DFT results

We ran r2SCAN+U+rVV10 on Tl2CrUCl8 [P-1] and found that its hole band mass in a direction inclined at 3° to [001] is 8.4 m_0.